r2SCAN predicts that Sr2ZnN2 (space group I4/mmm) has a volume of the unit cell of 190.7 Å³ and a number of atoms in the cell of 10.
GFN1-xTB (tight binding) gives zinc-blende SiGe (space group F4̄3m, #216) a volume of the unit cell of 185.2 Å³, a number of atoms in the cell of 8 and a volume per atom of 23.14 Å³.
MACE-MPA-0 (machine-learned potential) gives PtNiGeSi (space group P21/m) a volume of the conventional unit cell of 116.5 Å³ and a number of atoms in the cell of 8.
r²SCAN+rVV10 gives Sr₈PdN₄ (space group R3̄m, #166) a cell volume (hexagonal axes, Z = 3) of 1076 Å³.
r²SCAN+U+rVV10 gives haydeeite (Cu₃Mg(OH)₆Cl₂) a cell volume of 190.1 Å³, a number of formula units Z of 1 and a volume per atom of 10.56 Å³.
rev-vdW-DF2 predicts that NbTeSe (space group P2₁/m, #11) has a volume of the unit cell (6 atoms) of 143.8 Å³.
r2SCAN predicts that MnNi₉Cu₂ (space group P4/mmm, #123) has a unit cell volume (12 atoms) of 130.2 Å³.
r2SCAN predicts that K₂IrCl₅·H₂O (space group Pnma, #62) has a cell volume V of 934.6 Å³ and a number of atoms in the cell of 44.
r²SCAN+rVV10 gives Mn2VS4 (space group C2/m) a conventional cell volume of 488.3 Å³, a number of atoms in the cell of 28 and a volume per atom of 17.44 Å³.
MACE-MPA-0 (machine-learned potential) gives DyCuOSe (space group P4/nmm, #129) a volume of the conventional unit cell (8 atoms) of 132.6 Å³.
r2SCAN gives theta-TaN (space group P-6m2) a unit-cell volume of 21.53 Å³ and a number of formula units Z of 1.
r²SCAN+rVV10 gives Ti₄BN₂ (space group Cmcm, #63) a volume of the conventional unit cell of 305.8 Å³ and a number of atoms in the cell of 28.